DFT results

Compound, Space group, System, Theory, Remark, Result
Ca4AuZn, "P4/mmm, No. 123", "(110)-oriented surface, 10.3 Å slab", DFT-PBEsol, doubtful, density of states N(E) averaged over approximately E_F ± 0.2 eV 0.992 states/eV per atom
MnNbO3, "R-3c, No. 167", ↑↓↑↓ spin stacking of (0001) planes, DFT-r2SCAN, -, density of states N(E) averaged over approximately E_F ± 0.2 eV 0.613 states/eV per atom; largest atomic spin magnetic moment 4.453 Bohr magnetons; total energy relative to the ferromagnetically initialized calculation 134.0 meV per Mn atom